First-principles data

## ordered Zn0.75Hg0.25Se (#42), Amm2 site ordering
PBEsol+D3(BJ) results
effective mass of electrons: 0.06 m_e

## FePO4·H2O (#15), temp. 300 K
r²SCAN+U results
phononic part of the thermal conductivity for heat flow along the crystallographic a axis: 6.5 W/m-K
κph ∥ b: 6.3 W/m-K
c-axis phonon thermal conductivity kph: 5.6 W/m-K